Computed values

tetragonal MgGaP (P4/nmm) by SevenNet-l3i5 (machine-learned potential) → lowest optical phonon at the zone centre (negative if imaginary) 36.25 cm⁻¹
trigonal V10Ge6C (P-31m) by r²SCAN → magnetisation 0.060 T, spin polarisation at Fermi level 21 %
SmSI-type HfNCl, conduction electrons by HSE06 + spin-orbit coupling → highest power factor over relaxation time (300 K) 13 ×10¹⁰ W/(m K² s), highest power factor over relaxation time (600 K) 27 ×10¹⁰ W/(m K² s), highest power factor over relaxation time (900 K) 39 ×10¹⁰ W/(m K² s)
orthorhombic Ca2Cu5Au5 (Pmmm) by r²SCAN → mean Bader charge (Ca) 1.47 e, mean Bader charge (Cu) 0.07 e, mean Bader charge (Au) -0.66 e
tetragonal Nb4NiP (P4/mcc) by r²SCAN → highest phonon frequency 377 cm-1, mean phonon frequency 204 cm-1, Debye temperature of the mean phonon frequency 392 K, widest phonon gap 0 cm-1, zero point energy 38.0 meV/atom, isochoric specific heat at 298 K 0.297 J/(g K)
monoclinic ScIn3S6 (P21/m) by HSE06 → shortest distance between two atoms 2.512 Å
Fe55Zr8B19P18 glass (at.%) by r²SCAN (remark: a learned potential made the glass) → harmonic heat capacity (100 K) 0.233 J/(g K), harmonic heat capacity (150 K) 0.333 J/(g K), harmonic heat capacity (200 K) 0.395 J/(g K), harmonic heat capacity (250 K) 0.435 J/(g K), harmonic heat capacity (300 K) 0.461 J/(g K), harmonic heat capacity (400 K) 0.492 J/(g K)
L21 Pd2ZrIn(100) surface, terminated by 2 Pd, with ZrIn beneath and, on the other side, ZrIn-terminated, with 2 Pd beneath by r²SCAN → mean surface energy 1.74 J/m², mean tensile surface stress averaged over directions 2.3 N/m
monoclinic CdSO4·H2O (P21/c), indium on the cadmium site by r²SCAN with HSE06 band edges → emission width at 300 K (hole capture at charge -1) 0.84 eV
zinc-blende GaP (F-43m), silicon on the gallium site paired with magnesium on the gallium site by HSE06 → net spin moment (charge 0) 0 μB
NiZn–4H-SiC(0001) interface by r²SCAN → interface energy 1.36 J/m²
trigonal In3Ga3Sb5As (P3m1) by PBEsol → lowest optical phonon at the zone centre (negative if imaginary) 24.43 cm⁻¹, mean lattice thermal conductivity at 300 K 9.295 W/(m K), lattice thermal conductivity across the c axis at 300 K 10.36 W/(m K), mean lattice thermal conductivity at 300 K with a single isotope of each element 9.371 W/(m K)